According to r2SCAN, Y4CSe3 (Cmmm) has an imaginary part of the dielectric constant due to interband transitions at 0.5 eV of 36, an imaginary part of the dielectric constant due to interband transitions at 0.75 eV of 16, an imaginary part of the dielectric constant due to interband transitions at 1 eV of 9.0, an imaginary part of the dielectric constant due to interband transitions at 1.25 eV of 4.6, an imaginary part of the dielectric constant due to interband transitions at 1.5 eV of 5.6 and an imaginary part of the dielectric constant due to interband transitions at 2 eV of 4.7.

According to r2SCAN, Ba2Mg12Al5 (R-3m) has an imaginary part of the dielectric constant due to interband transitions at 3 eV of 7.8 and an imaginary part of the dielectric constant due to interband transitions at 5 eV of 1.8.